First-principles data

Calculations on YScPd2Ga2 [P-3m1] with DFT (r2SCAN) yield a convex hull distance ΔE_hull of 8 meV/atom, an atomisation energy per atom of 4.58 eV per atom, a density of states at the Fermi energy of 0.52 per eV per atom, an unenhanced Sommerfeld coefficient γ of 7.32 mJ/(mol K²) and a volumetric mass density of 7.22 g/cm3.
With DFT (r2SCAN), we obtain for Ni2IrSe4 [Imma] a convex hull distance ΔE_hull of 15 meV/atom, an atomisation energy per atom of 4.15 eV per atom, a density of states at the Fermi energy of 0.56 per eV per atom, an unenhanced Sommerfeld coefficient γ of 9.17 mJ/(mol K²), a volumetric mass density of 8.05 g/cm3 and a formation enthalpy with spin-orbit coupling of -0.362 eV per atom.